DFT results

Within HSE, C_Sb in Li3SmSb2 (space group P-3m1) (remark: 4f levels left out) is found to have a transition level ε(0/-) measured from the VBM of 0.00 eV and a transition level ε(0/-) measured down from the CBM of 0.07 eV.
V_O in Bi3NbO7 (space group P-1) (Wyckoff position 2i (0.28, 0.04, 0.43)) was studied in DD-RSH-CAM (remark: further charges may be stable; By its imaginary polar vibration the perfect crystal would distort at 0 K, and these numbers are for the undistorted form), where its transition level ε(2+/0) measured from the VBM equals 3.15 eV and its transition level ε(2+/0) measured down from the CBM equals 0.90 eV.
Ta_Mg in MgTa2O6 (space group Pbcn) was studied in r2SCAN with HSE06 band edges (remark: further charges may be stable), where its transition level ε(3+/2+) measured from the VBM equals 4.23 eV, its transition level ε(3+/2+) measured down from the CBM equals 1.53 eV, its transition level ε(2+/+) measured from the VBM equals 4.75 eV and its transition level ε(2+/+) measured down from the CBM equals 1.00 eV.
Within r2SCAN with HSE06 band edges, interstitial Hf in perovskite SrHfS3 (space group Pnma) (remark: further charges may be stable) is found to have a transition level ε(4+/3+) measured from the VBM of 1.77 eV, a transition level ε(4+/3+) measured down from the CBM of 0.55 eV, a transition level ε(2+/+) measured from the VBM of 2.26 eV and a transition level ε(2+/+) measured down from the CBM of 0.06 eV.